Simulation summary

Formula	Symmetry	Theory	Result
La$_2$AuP$_2$O	C2/m, No. 12	r2SCAN+D3(BJ)	conventional cell volume (Z = 4) 500.0 Å³
TiRh$_2$Sn$_2$	Pmmn, No. 59	r²SCAN	cell volume (Z = 2) 183.9 Å³
Pb$_2$SeTe	R$\bar{3}$m, No. 166	GGA-PBEsol	unit-cell volume (hexagonal axes) 367.7 Å³; number of formula units Z 3
Li$_2$ZnSiS$_4$	I$\bar{4}$, No. 82	GGA-PBEsol	cell volume 304.7 Å³; number of formula units Z 2; volume per atom 19.05 Å³
gold monocyanide	P6mm, No. 183	rev-vdW-DF2	unit-cell volume 50.06 Å³; number of atoms in the cell 3
SrCa$_2$SnSe$_4$	P2/m, No. 10	r2SCAN+rVV10	volume of the conventional unit cell 219.4 Å³; number of formula units Z 1
ordered Si$_{0.5}$Ge$_{0.5}$	R$\bar{3}$m, No. 166	HSE	volume of the unit cell (hexagonal axes) 514.8 Å³; number of atoms in the cell 24
Eu3BN2Br3	R-3m	r²SCAN	unit cell volume (hexagonal axes) 724.7 Å³; number of atoms in the cell 27; volume per atom 26.84 Å³